| Compound | Space group | System | Theory | Remark | Result |
|---|---|---|---|---|---|
| Sn3S2Se4 | P-3m1 | - | rVV10 | - | lowest optical phonon at the zone centre (negative if imaginary) 20.69 cm⁻¹ |
| hexagonal Mg-Au-Al compound Mg6AuAl2 | P-62m | - | r²SCAN | metallic, and in good metals electrons carry most of the heat | bulk over shear modulus 2.00; longitudinal sound speed 4.98 km/s; transverse sound speed 2.73 km/s; mean sound speed 3.04 km/s; Debye temperature 334 K; minimum lattice thermal conductivity 0.79 W/(m K) |
| Li3Y2PuTe6 | C2/m | - | r2SCAN+rVV10 | - | energy above hull 2 meV/atom; cohesive energy 4.15 eV/atom; density 5.80 g/cm³; formation energy with spin-orbit coupling -1.447 eV/atom |
| monoclinic Hf5NbC6 (hafnium niobium carbide) | C2/m | (10-1) face, terminated by Hf5NbC6 over Hf5NbC6 | r²SCAN | - | surface energy 1.8 J/m² |
| tetragonal Ba-Cu-Zn compound Ba4CuZn | P4/mmm | - | r2SCAN+rVV10 | - | plasma frequency 2.87 eV; rms Fermi velocity 3.58 ×10⁵ m/s; resistivity times mean free path 23.2 ×10⁻¹⁶ Ω m²; lowest plasma frequency 2.05 eV; highest plasma frequency 3.20 eV; resistivity times mean free path along best axis 19.0 ×10⁻¹⁶ Ω m² |
| SrLa2S2F4 | I4/mmm | - | r²SCAN | - | mean on site force constant (Sr) 138 N/m; mean on site force constant (La) 142 N/m; mean on site force constant (S) 101 N/m; mean on site force constant (F) 74 N/m |
| Cs2BaThS4 | P2/m | at 300 K | r2SCAN+rVV10 | - | median free path (heat carriers) 14 nm; median speed (heat carriers) 1.6 km/s; median lifetime (heat carriers) 10 ps |
| CePrSbO2 | I4mm | - | HSE06 | 4f moments left out | sizes of the largest moments within atomic spheres (Ce) 0.83 μB |
| monoclinic ZrBaGeO5 | C2/c | - | r²SCAN | - | electron mass (along b) 0.56 m_e; electron mass (at 4° from [101]) 0.58 m_e; electron mass (along [10−1]) 0.74 m_e |
| tetragonal Ti-V-Mo-Co compound TiVMoCo | P4mm | (110) face, film thickness 4.3 Å | r²SCAN | - | surface energy 2.4 J/m² |
| 2H-YCuO2 | P63/mmc | electrons | PBEsol on HSE06 bands | - | drift mobility at 300 K 36 cm²/(V s); weighted mobility at 300 K 85 cm²/(V s); diffusion coefficient at 300 K 0.93 cm²/s; momentum relaxation time at 300 K 16 fs; acoustic branches share of resistance to nearest 5 percent 10; conductivity mass at 300 K 0.79 m_e |
| orthorhombic Au2SiTe3 | Imm2 | - | r2SCAN+rVV10 | - | volume 29 Å³ per atom |
| monoclinic ScIBr | P21/m | - | r2SCAN+rVV10 shifted to the HSE06 gap | - | refractive index at 589 nm (along b) 2.07; refractive index at 589 nm (nearly perpendicular to the ab plane) 2.27; refractive index at 589 nm (at 3° from a) 2.97 |
| tetragonal Y-Mn-Pt-Al compound Y2MnPt3Al4 | P-4m2 | - | r²SCAN | - | shear modulus 36.8 GPa; Young's modulus 100 GPa; Poisson ratio 0.36; density 8.38 g/cm³; hydrostatic bulk modulus 121 GPa; universal anisotropy index 0.97 |
| monoclinic Mg-Zn-Ga compound MgZn3Ga | P21/m | - | r²SCAN | - | states at the Fermi level per eV per atom of its element (Zn 3d) 0.006; states at the Fermi level per eV per atom of its element (Ga 4s) 0.052; states at the Fermi level per eV per atom of its element (Ga 4p) 0.24 |
| Ni(111) (Fm-3m) on top of TlInS2(0001) (P63/mmc) | - | - | r2SCAN+rVV10 | - | shortest distance across 2.59 Å; interface dipole 1.13 eV |